Simulation summary

The (20-1) surface of Sb3Se4 in C2/m (ending in Sb over Se) was studied in r2SCAN+rVV10, where its surface energy equals 0.2 J/m².
Within r2SCAN with HSE06 band edges, Co$_{i}$ in MgCoBO$_4$ in Pnma is found to have a transition level above valence band (+2/+1) of 2.42 eV, a transition level below conduction band (+2/+1) of 1.98 eV, a transition level above valence band (+1/0) of 2.80 eV and a transition level below conduction band (+1/0) of 1.60 eV.
Zr$_3$TaMn$_8$ in Cm was studied in r2SCAN (remark: metallic, and in good metals electrons carry most of the heat), where its bulk over shear modulus equals 0.99, its longitudinal sound speed equals 5.00 km/s, its transverse sound speed equals 3.28 km/s, its mean sound speed equals 3.59 km/s, its Debye temperature equals 424 K and its minimum lattice thermal conductivity equals 1.0 W/(m K).
Within r2SCAN, MnAuGa in P-6m2 is found to have a formation energy of -0.2 eV per atom.
Within r2SCAN, GeNbO in C2/m is found to have a volume of 15 Å³ per atom.
Within G0W0 with spin-orbit coupling, NaSbSe$_2$ in C2/c is found to have a calculated band gap of 1.4 eV. In the lab, NaSbSe2 (Fm-3m) shows a band gap of 1.3 eV (298 K, approximate).
Holes in CaCdSn in P$\bar{6}$2m was studied in HSE06 + SOC, where its Seebeck coefficient at 900 K (doping 1e+18 per cm³) equals -87 μV/K, its Seebeck coefficient at 900 K (doping 1e+19 per cm³) equals -85 μV/K, its Seebeck coefficient at 900 K (doping 1e+20 per cm³) equals -62 μV/K and its Seebeck coefficient at 900 K (doping 1e+21 per cm³) equals 54 μV/K.
Within r2SCANh, Ag$_{32}$AsO$_{16}$N$_{15}$S$_8$ in P1 is found to have a calculated band gap of 1.8 eV.
Within r2SCAN with HSE06 band edges, Li on Be's site in CdBeS2 in I-42d (in the growth that favours it most) is found to have a formation energy with Fermi level in mid gap of 0.10 eV.
Within r2SCAN with HSE06 band edges, C$_{O}$ in wolframite-type magnesium tungstate (Wyckoff position 4g (0.28, 0.39, 0.06), chemical potential limit giving the lowest defect formation energy) (remark: further charges may be stable) is found to have a formation energy with Fermi level in mid gap of 3.75 eV.
Within HSE06 with r2SCAN's spin-orbit shift, monolayer tin monoxide stacked on monolayer zirconium nitride iodide is found to have a calculated lower sheet's gap of 1.17 eV and a calculated upper sheet's gap of 3.96 eV.
Within r2SCAN+rVV10, Cs$_3$SrIn$_3$I$_8$ in R$\bar{3}$m is found to have a nearest neighbours (Sr–I) of 3.29 Å, a nearest neighbours (In–I) of 3.48 Å and a nearest neighbours (Cs–I) of 3.78 Å.